crystal, space group, theory, remark, result
TlCoVS3, P21/m, DFT (r2SCAN), -, magnetic moment 0.00 μB per formula unit
Sm(OH)F2·H2O, "Amm2, no. 38", vdW-DF-cx, 4f moments left out, magnetic moment 0.00 μB per formula unit
Ba4Ir3O10, "P2_1/c, no. 14", DFT (r2SCAN), -, net magnetic moment 1.00 μB per formula unit
Be8NiS16Zn7, "P1, no. 1", DFT (r2SCAN), the magnetic order is undecided, net magnetic moment 2.00 μB per formula unit
Hg2Tl6Sb, P-62m, DFT (r2SCAN), -, total magnetization per formula unit 0.00 μ_B
As2Sc3Se, "P-3m1, no. 164", r2SCAN+rVV10, -, net moment 0.00 μB/formula unit
Ca2GaIrO6, "C2/m, no. 12", GAM, other calculations of this phase find no net moment, magnetic moment 1.99 μB per formula unit
Ge2RhY, "Immm, no. 71", DFT (r2SCAN), -, total magnetic moment 0.00 μB per formula unit
CdZn15, "P-6m2, no. 187", DFT (r2SCAN), -, net magnetic moment 0.00 μB/formula unit
palladous chloride, "R-3, no. 148", DFT (PBE), -, net magnetic moment 0.00 μB/formula unit
tetradymite-type Sb2SeTe2, -, vdW-DF-cx, -, total magnetic moment 0.00 μB per formula unit
chromium tetraboride, "Pnnm, no. 58", DFT (PBE), -, total spin moment per formula unit 0.00 μB
MnS4TiV, "Cm, no. 8", DFT (PBEsol), other calculations of this phase find no net moment, total spin moment 2.48 μB/formula unit
Au7In3Pd8, "Cmmm, no. 65", vdW-DF-cx, -, total magnetic moment per formula unit 0.00 μB
Na2S, Pnma, HSEsol, -, net moment 0.00 μB/formula unit
Ru4SiTi3, "P4/mmm, no. 123", DFT (r2SCAN), -, net magnetic moment 0.00 μB per formula unit
Co2P3O10, C2/c, r2SCAN+U, -, magnetic moment 0.00 μB/formula unit
Cu2MgTi, "P4/nmm, no. 129", DFT (r2SCAN), -, total spin moment 0.00 μB per formula unit
GeMn2, "I4/mmm, no. 139", mBEEF, -, magnetic moment 4.86 μB per formula unit
Ba2O4Th, "Cmce, no. 64", DFT (r2SCAN), -, net moment 0.00 μB/formula unit
CuFSeSr, "P4/nmm, no. 129", r2SCAN+rVV10, -, total spin moment 0.00 μB per formula unit
SrCa2P2, P-3m1, DFT (r2SCAN), -, net moment 0.00 μB/formula unit
Br6Na3Sc, "P-31c, no. 163", hybrid DFT (HSE06), -, magnetic moment per formula unit 0.00 μB
FGaO, "Pmmn, no. 59", optB86b-vdW, -, total spin moment 0.00 μB/formula unit